DFT results

Al7N2P4As (space group R3m) | GGA-PBEsol | conventional cell volume (hexagonal axes): 742.3 Å³ | number of atoms in the cell: 42 | volume per atom: 17.67 Å³
Ni2F7 (space group Cm) | r2SCAN+U | conventional cell volume (Z = 2): 221.4 Å³
MnI2O6 (space group P21, #4) | HSE | unit cell volume: 290.5 Å³ | number of formula units Z: 2
GaPt2Mg4Ge (space group P-4m2, #115) | r²SCAN | conventional cell volume: 130.7 Å³ | number of formula units Z: 1
Al5Co4Fe4Si3 (space group P-43m, #215) | r²SCAN | volume of the conventional unit cell: 172.5 Å³ | number of formula units Z: 1
Ta (space group Im-3m) | revPBE | volume of the conventional unit cell: 36.96 Å³ | number of atoms in the cell: 2
YGdAl4 (space group F-43m) | PET-OMat-S (machine-learned potential) | volume of the conventional unit cell (24 atoms): 492.1 Å³ | volume per atom: 20.51 Å³
Ti4N5 (space group I4/m, #87) | GFN1-xTB (tight binding) | unit cell volume (18 atoms): 168.8 Å³
ordered Zn0.75Cd0.25O (space group Pm-3m, #221) | GGA-PBEsol | unit-cell volume: 85.19 Å³ | number of atoms in the cell: 8
SnCs4O4 (space group C2/m, #12) | MACE-MPA-0 (machine-learned potential) (remark: doubtful: it relaxed to a cell whose proportions differ from the given one's by over 8%) | volume of the conventional unit cell (18 atoms): 518.9 Å³ | volume per atom: 28.83 Å³
Cu8Au2Si (space group C2/m, #12) | GGA-PBEsol | volume of the unit cell: 275.5 Å³ | number of formula units Z: 2
Sc5YN6 (space group P2/m, #10) | GGA-PBE | conventional cell volume: 144.9 Å³ | number of atoms in the cell: 12 | volume per atom: 12.08 Å³